First-principles data

VSc₆Te₂ in P6̄2m, #189 by r²SCAN => rigidity modulus 39.6 GPa, Young's modulus (Y) 98.4 GPa, transverse contraction ratio 0.24, density ρ 4.64 g/cm^3, inverse volume compressibility 63.2 GPa, universal anisotropy index (5G_V/GR + KV/KR − 6) 0.37
Y2IrB10 in Pbam by r²SCAN => optical dielectric constant (real part, 633 nm) 8.6, imaginary part of the dielectric function at 633 nm 9.2